Simulation summary

| Compound | Symmetry | Functional | Remark | Result |
|---|---|---|---|---|
| BiCa4SbS | I4mm, No. 107 | r2SCAN + spin-orbit coupling | The undoped crystal's own electrons and holes change the coefficient by 10 μV/K or more up to 10¹⁸ per cm³ at 900 K, and the second set's often at heavier doping and lower temperature too. Those values hang on the gap, and on giving electrons and holes the same relaxation time. r2SCAN usually makes a gap too narrow | intrinsic carrier concentration at 600 K 8.1e+15 cm⁻³; intrinsic carrier concentration at 900 K 2.9e+17 cm⁻³ |
| BaCaZnTe3 | Cmcm | HSE06 + spin-orbit coupling | - | intrinsic carrier concentration at 900 K 8.1e+14 cm⁻³ |
| NiTa2S5 | Cmcm, No. 63 | r2SCAN + spin-orbit coupling | The undoped crystal's own electrons and holes change the coefficient by 10 μV/K or more up to 10²⁰ per cm³ at 300 K, up to 10²⁰ at 600 K and up to 10²¹ at 900 K, and the second set's often at heavier doping and lower temperature too. Those values, of which some even have their sign reversed, hang on the gap, and on giving electrons and holes the same relaxation time. r2SCAN usually makes a gap too narrow. HSE06 gives these bands a gap of 0.46 eV | intrinsic carrier concentration at 300 K 7.2e+19 cm⁻³; intrinsic carrier concentration at 600 K 1.7e+20 cm⁻³; intrinsic carrier concentration at 900 K 2.8e+20 cm⁻³ |
| CaSn2Se3 | Immm | HSE06 + spin-orbit coupling | - | intrinsic carrier concentration at 600 K 1.9e+16 cm⁻³; intrinsic carrier concentration at 900 K 4.5e+17 cm⁻³ |
| MgPTe3 | C2/m, No. 12 | HSE06 + spin-orbit coupling | - | intrinsic carrier concentration at 900 K 2.2e+16 cm⁻³ |